{"compound": "Bi2MgTe4", "space_group": "C2/m, no. 12", "method": "HSE06 with spin-orbit coupling", "difference between the direct and fundamental band gaps (HSE06+SOC) [eV]": 0.08, "decrease in the HSE06 bandgap on including SOC [eV]": 0.65}